Computed values

| compound | space group | system | functional | result |
|---|---|---|---|---|
| CrPHS | R3m | - | r2SCAN+rVV10 | average Cr Bader charge 1.05 e; average P Bader charge 0.13 e; average H Bader charge -0.48 e; average S Bader charge -0.70 e |
| Mg$_5$SSe$_4$ | Immm | (0 1 0)-oriented surface, 8.1 Å film | HLE17 | surface ionization potential (IP) 6.5 eV |
| RhCuS$_2$ | P2$_1$/m | - | r2SCAN | hull distance 44 meV/atom; cohesive energy per atom 4.27 eV atom⁻¹; density 5.31 g cm⁻³ |
| Heusler SnPd$_2$Lu | - | +2.25% shear strain between [001] and [110] | HSE06 | wavenumber of the lowest-lying optical phonon at the Brillouin zone centre (negative if imaginary) 64.58 cm⁻¹ |